DFT results

formula  space group  case  method  result
orthorhombic Sr<sub>2</sub>YAlTe<sub>5</sub>  Cmc2<sub>1</sub>  lithium substituting for strontium (Li<sub>Sr</sub>), at (0, 0.12, 0.36), Wyckoff 4a  r²SCAN+rVV10 with HSE06 band edges  no-phonon line energy for electron trapping by the defect in charge state 0 1.60 eV; Franck-Condon shift d<sub>FC</sub> for capture of an electron by a center of charge 0 0.46 eV; mean phonon energy ħω for electron capture at q = 0 22 meV; HR factor S, lower limit (e⁻ capture, charge state 0) 21.2; classical activation energy for non-radiative electron capture by a centre of charge 0 0.71 eV; photoluminescence peak energy for radiative recombination of a conduction-band electron with the defect in charge state 0 1.14 eV
monoclinic ordered AgAlTe<sub>1.5</sub>S<sub>0.5</sub>  C2  tellurium vacancy (V<sub>Te</sub>), at (0, 0.7, 0), Wyckoff 2a  r²SCAN+rVV10 with HSE06 band edges  0–0 transition energy for hole capture starting from charge state -1 1.38 eV; lattice relaxation energy for hole capture by the -1 charge state 0.36 eV; luminescence band maximum for radiative capture of a hole by the defect with charge -1 1.02 eV; full width at half maximum of the emission band at 300 K for hole capture at charge -1 0.33 eV